DFT results

Compound; Symmetry; Functional; Remark; Result
tetragonal Be12Fe; I4/mmm, no. 139; PET-OMat-S (machine-learned potential); -; unit cell volume (Z = 2) 208.1 Å³
tetragonal Ti3Si2; P4/mbm, no. 127; BEEF-vdW; -; "unit cell volume 151.8 Å³; number of formula units Z 2"
orthorhombic Th2NiC; Cmcm, no. 63; r2SCAN meta-GGA; -; "unit cell volume 322.4 Å³; number of formula units Z 4"
tetragonal Ag2Th2N2TeSe; P4/nmm, no. 129; r2SCAN meta-GGA; -; "unit cell volume 337.1 Å³; number of formula units Z 2"
monoclinic Na2UO4; P2/m, no. 10; r2SCAN+rVV10; -; "unit cell volume 951.3 Å³; number of atoms in the cell 63"
TiNbMoGa; P4mm; r2SCAN meta-GGA; -; unit cell volume (Z = 1) 64.56 Å³
pyrite-type PtSb2; -; MACE-MPA-0 (machine-learned potential); -; "unit cell volume 281.4 Å³; number of atoms in the cell 12; volume per atom 23.45 Å³"
trigonal Co11Pd3; P3m1, no. 156; DFT (PBEsol); -; unit cell volume (14 atoms) 161.0 Å³
LaMg2TaO6; P21; r2SCAN meta-GGA; -; unit cell volume (Z = 2) 235.8 Å³
orthorhombic P2Se5; Fdd2, no. 43; rev-vdW-DF2; -; "unit cell volume 1572 Å³; number of formula units Z 8"
cubic CdZnAl4O8; F-43m, no. 216; DFT (PBEsol); -; "unit cell volume 562.2 Å³; number of formula units Z 4; volume per atom 10.04 Å³"
C8H6O2; P21/c; rVV10; -; "unit cell volume (Z = 2) 315.7 Å³; volume per atom 9.865 Å³"
tetragonal TmB2C2; P4/mbm, no. 127; DFT (PBE); -; unit cell volume (Z = 2) 98.80 Å³
orthorhombic Na2V2Br5Cl; Amm2, no. 38; r2SCAN meta-GGA; "not the ground state; doubtful: two programs disagree under PBEsol"; "unit cell volume 593.9 Å³; number of formula units Z 2"
tetragonal Ca5Cu2N4; P4/ncc, no. 130; r2SCAN meta-GGA; -; "unit cell volume 782.3 Å³; number of atoms in the cell 44"
Yb3Ag11; Amm2; r2SCAN meta-GGA; -; unit cell volume (28 atoms) 550.8 Å³
orthorhombic CaRuSi; Pnma, no. 62; r2SCAN meta-GGA; -; unit cell volume (Z = 4) 213.5 Å³
orthorhombic Ti2VPd3Ge3; Amm2, no. 38; DFT (PBEsol); "not the ground state; doubtful"; unit cell volume (18 atoms) 269.2 Å³
monoclinic Ca2MgScSe4; P2/m, no. 10; r2SCAN meta-GGA; -; "unit cell volume (Z = 1) 184.0 Å³; volume per atom 23.00 Å³"
orthorhombic Cd3Pb2Se5; Imm2, no. 44; PET-OMAD-S (machine-learned potential); -; unit cell volume (20 atoms) 629.2 Å³
trigonal Zn2SSe; P3m1, no. 156; Stillinger-Weber (force field); -; "unit cell volume 256.3 Å³; number of formula units Z 3"
tetragonal Y2NF3; I-42d, no. 122; r2SCAN+rVV10; -; "unit cell volume 325.0 Å³; number of atoms in the cell 24"
cubic Rb2AgRhCl6; Fm-3m, no. 225; DFT (PBEsol); -; unit cell volume (40 atoms) 974.9 Å³
trigonal CoAu2Ga2; P3m1, no. 156; PET-OMat-S (machine-learned potential); -; "unit cell volume 85.72 Å³; number of atoms in the cell 5; volume per atom 17.14 Å³"